Simulation summary

Rb3CrF6 (No. 225) by r2SCAN+U => μ_Cr 2.41 Bohr magnetons
Cu(ClO4)2·8H2O (P21/c) by r2SCAN+rVV10 => μ_Cu 0.75 Bohr magnetons
K3Y3PaS8 (No. 166) by r2SCAN+rVV10 => μ_Pa 0.90 Bohr magnetons
TlBe2VF8 (No. 148) by r2SCAN+U => μ_V 1.55 Bohr magnetons
Ni14PdCu (Amm2) by r²SCAN => μ_Pd 0.22 Bohr magnetons
ZrTiFe2 (P4/mmm) by r²SCAN => μ_Zr -0.51 Bohr magnetons, μ_Ti -1.06 Bohr magnetons, μ_Fe 2.00 Bohr magnetons
Na4Ag3BaF12 (No. 204) by r²SCAN => μ_Ag 0.56 Bohr magnetons, μ_F 0.11 Bohr magnetons
MgNiIrGa (F-43m) by r²SCAN => μ_Ni 0.30 Bohr magnetons, μ_Ir 0.07 Bohr magnetons
AcAm3N4 (No. 65) by r²SCAN => μ_Ac 0.06 Bohr magnetons
VF3 (No. 15) by r2SCAN+U => μ_V 1.54 Bohr magnetons
RbCuPa2S5 (No. 140) by r²SCAN => μ_Pa 0.81 Bohr magnetons
KLiTcF6 (No. 163) by r²SCAN => μ_Tc 1.74 Bohr magnetons, μ_F 0.07 Bohr magnetons
C18H10Cl8CuF4N2S2 (No. 2) by r2SCAN+rVV10 => μ_N 0.06 Bohr magnetons, μ_Cu 0.58 Bohr magnetons
Ni2Rh4Cu3 (No. 12) by r²SCAN => μ_Ni 0.94 Bohr magnetons
Zr2CoRu (No. 225) by r²SCAN => μ_Zr -0.13 Bohr magnetons, μ_Co 1.52 Bohr magnetons, μ_Ru 0.21 Bohr magnetons
Cs3Na2HgF9 (No. 164) by r²SCAN => μ_Hg 0.50 Bohr magnetons
CdMnCrS4 (No. 74) by r²SCAN => μ_Mn 3.85 Bohr magnetons, μ_Cr 2.78 Bohr magnetons
MnPd8Au2 (C2/m) by r²SCAN => μ_Mn 4.20 Bohr magnetons, μ_Au 0.04 Bohr magnetons
CoV2O6·4H2O (No. 15) by r2SCAN+U => μ_Co 2.60 Bohr magnetons, μ_V 0.03 Bohr magnetons
PuRh3C (No. 221) by r²SCAN => μ_Pu 4.68 Bohr magnetons, μ_Rh -0.05 Bohr magnetons, μ_C 0.05 Bohr magnetons
CaIrBr6 (No. 12) by r2SCAN+rVV10 => μ_Ir 0.52 Bohr magnetons
NaCaTiCl6 (No. 15) by r2SCAN+U+rVV10 => μ_Ti 0.84 Bohr magnetons
NpGe2F8 (No. 12) by r2SCAN+rVV10 => μ_Np 2.53 Bohr magnetons
Rb2NpO2Cl4 (No. 12) by r2SCAN+rVV10 => μ_Np 0.81 Bohr magnetons, μ_O -0.04 Bohr magnetons
Ti2FeCu (No. 225) by r²SCAN => μ_Ti 0.70 Bohr magnetons, μ_Fe -1.77 Bohr magnetons, μ_Cu 0.11 Bohr magnetons
CuCrHfS4 (P21/m) by r²SCAN => μ_Cu -0.04 Bohr magnetons, μ_Cr 2.77 Bohr magnetons
BaMnP2S8 (No. 147) by r²SCAN => μ_Mn 3.07 Bohr magnetons
K2Sc2PuS6 (No. 12) by r2SCAN+rVV10 => μ_Pu 3.96 Bohr magnetons
Cs3NpO2Cl4 (C2/c) by r2SCAN+rVV10 => μ_Np 1.54 Bohr magnetons, μ_O -0.08 Bohr magnetons
CePtH (Cmcm) by r²SCAN => μ_Ce 0.76 Bohr magnetons, μ_Pt -0.04 Bohr magnetons
CsMnPuS3 (Cmcm) by r2SCAN+rVV10 => μ_Mn 4.04 Bohr magnetons, μ_Pu -4.60 Bohr magnetons
Cs4Sc6CCl13 (No. 141) by r2SCAN+rVV10 => μ_C -0.05 Bohr magnetons